{"compound": "trigonal ZrSiC₂", "space_group": "P3m1", "system": "-4.5% biaxial strain in the (0001) plane", "method": "DFT (PBEsol)", "mean in-plane stress, positive in tension [GPa]": -12.35}